{"compound": "CaMg3Si4O12", "space_group": "C2", "method": "DFT-HSE06", "ion-clamped dielectric constant": 2.73, "RI": 1.65, "refractive index anisotropy (Δn)": 0.024, "sub-bandgap reflectance": 0.060, "αe [Å³ per formula unit]": 18.9}
{"compound": "Cs2PdI2Cl4", "space_group": "I4/mmm", "method": "r2SCAN and r2SCAN+rVV10", "ion-clamped dielectric constant": 7.64, "lattice contribution to the static dielectric constant": 10.2, "RI": 2.76, "refractive index anisotropy (Δn)": 1.884, "sub-bandgap reflectance": 0.220, "αe [Å³ per formula unit]": 47.4}
{"compound": "CsTlSe4", "space_group": "Cm", "method": "r2SCAN+rVV10 shifted to the HSE06 gap", "ion-clamped dielectric constant": 31.5, "long-wavelength refractive-index anisotropy": 5.608, "birefringence value (Δn) at λ = 589 nm": 2.749, "absorption threshold for vertical transitions at α = 1 μm⁻¹ [eV]": 0.41, "calculated optical absorption onset relative to Eg [eV]": 0.05}
{"compound": "Li3AsO4", "space_group": "Pmn21", "method": "DFT-r2SCAN", "ion-clamped dielectric constant": 2.66, "lattice contribution to the static dielectric constant": 2.86, "RI": 1.63, "refractive index anisotropy (Δn)": 0.021, "sub-bandgap reflectance": 0.058, "αe [Å³ per formula unit]": 7.06}